Task: estimate the r2SCAN meta-GGA result for Y2Mn17C3 [R3].
Answer: volume of the conventional unit cell (hexagonal axes, Z = 3) 914.8 Å³

Task: estimate the SevenNet-0 (machine-learned potential) result for InAgO [C2/m].
Answer: volume of the conventional unit cell 480.3 Å³ and number of atoms in the cell 24

Task: estimate the r2SCAN meta-GGA result for rhombohedral Mg4PtSi2 [R-3m, rhombohedral].
Answer: volume of the conventional unit cell (hexagonal axes) 422.9 Å³ and number of atoms in the cell 21

Task: estimate the r2SCAN meta-GGA result for rhombohedral Cu3S3Y [R-3, rhombohedral].
Answer: volume of the conventional unit cell (hexagonal axes, 42 atoms) 733.7 Å³